Computed values

At the r2SCAN level, Sc2CoNiZn2 in No. 51 (1 + 1 superlattice) shows a DOS near EF (about ±0.4 eV) of 0.786 states/eV per atom. According to r2SCAN+rVV10, rubidium calcium chloride (RbCaCl3) in No. 140 has a Rb 4p electron count per atom (filled states) of 6.0, a Rb 4p-band center vs. VBM (occupied states) of -8.34 eV, a Cl 3p electron count per atom (filled states) of 5.8 and a Cl 3p-band center vs. VBM (occupied states) of -0.89 eV. At the HSE06 level, K2NiF5 in No. 123 shows a computed electronic band gap of 3.67 eV. At the HSE06 level, BaPdAgIn in No. 160 shows a computed electronic band gap of 0.00 eV.